Simulation summary

Crystal  Symmetry  Functional  Result
HfZrO4  P-4m2  revPBE  unit cell volume (6 atoms) 69.95 Å³
CdBeSSe  P3m1  PET-OMAD-S (machine-learned potential)  unit cell volume (Z = 2) 164.9 Å³
MgGa₂GeO₆  No. 146  SevenNet-0 (machine-learned potential)  unit-cell volume (hexagonal axes, Z = 3) 301.6 Å³
KBr2Cl  R-3m  r2SCANh  unit cell volume (hexagonal axes, 12 atoms) 546.3 Å³
Na2ZnSnO4  P1  GGA-PBEsol  unit cell volume (Z = 3) 277.1 Å³
K₂GeSnBi₂  No. 156  GGA-PBEsol  unit-cell volume 213.4 Å³; number of formula units Z 1; volume per atom 35.56 Å³
Pd₈Ge₂S  No. 12  r²SCAN  volume of the unit cell (22 atoms) 330.7 Å³
Sn₂Pb₅Si  No. 160  PET-OMAD-S (machine-learned potential)  unit cell volume (hexagonal axes) 881.3 Å³; number of formula units Z 3; volume per atom 36.72 Å³
MgCd3S4  Pmn21  r2SCAN+rVV10  unit cell volume 389.9 Å³; number of atoms in the cell 16
hexagonal yttrium disilicide  -  revTPSS  conventional cell volume 56.11 Å³; number of formula units Z 1
MgSc₂GeO₆  No. 146  r²SCAN  volume of the unit cell (hexagonal axes, Z = 3) 318.9 Å³; volume per atom 10.63 Å³
SnNi₂S₃  No. 164  SevenNet-l3i5 (machine-learned potential)  conventional cell volume (12 atoms) 216.2 Å³
Rb2LiAlH6  Fm-3m  MACE-MPA-0 (machine-learned potential)  unit cell volume (Z = 4) 534.1 Å³; volume per atom 13.35 Å³
alpha-Bi₂SeO₅  -  rev-vdW-DF2  cell volume 1029 Å³; number of atoms in the cell 64; volume per atom 16.08 Å³
Pt2Ag  P-3m1  rMS-RPBEl  volume of the unit cell (3 atoms) 46.47 Å³
C49-titanium disilicide  -  GGA-PBEsol  volume of the conventional unit cell (Z = 4) 166.9 Å³; volume per atom 13.91 Å³
ordered Ta₀.₅Nb₀.₅C  No. 187  SevenNet-l3i5 (machine-learned potential)  unit cell volume (4 atoms) 46.88 Å³
HgIn4P4S  R3m  optB88-vdW  cell volume (hexagonal axes, Z = 3) 805.1 Å³
L12-ordered Fe₃Pt  -  EAM (force field)  unit cell volume (Z = 1) 47.73 Å³
ScRh₂NiB  No. 123  PET-OMat-S (machine-learned potential)  cell volume 66.26 Å³; number of formula units Z 1
LuAgSSe  R-3m  N12  unit cell volume (hexagonal axes, 24 atoms) 524.7 Å³; volume per atom 21.86 Å³
Sr3Ca3Ga4P8  C2  r²SCAN  cell volume 852.8 Å³; number of atoms in the cell 36; volume per atom 23.69 Å³
HfNbC₂  No. 123  GGA-PBE  unit cell volume (Z = 1) 47.54 Å³
In₄Hf₂SnO₁₂  No. 1  PET-MAD-S 1.6 (machine-learned potential)  unit cell volume 232.4 Å³; number of atoms in the cell 19
Ti₅Fe₃  No. 123  r²SCAN  cell volume V (8 atoms) 109.6 Å³; volume per atom 13.70 Å³
ScYAl₂O₆  No. 164  MACE-MPA-0 (machine-learned potential)  cell volume (Z = 1) 113.1 Å³
RbIrWO₆  No. 74  r²SCAN  unit cell volume 528.1 Å³; number of formula units Z 4
D022 niobium trialuminide  -  GGA-PBEsol  cell volume 125.5 Å³; number of formula units Z 2; volume per atom 15.69 Å³
Er₄PrCo₆Sn₁₁  No. 65  GGA-PBE  cell volume V 920.5 Å³; number of atoms in the cell 44
PbMg7S6Se2  P3m1  r²SCAN  volume of the unit cell 396.6 Å³; number of atoms in the cell 16; volume per atom 24.78 Å³
Sr₂AlSiP  No. 11  r2SCAN+rVV10  volume of the conventional unit cell (10 atoms) 281.8 Å³
SrMg₃In  No. 225  r²SCAN  unit cell volume 3210 Å³; number of formula units Z 24; volume per atom 26.75 Å³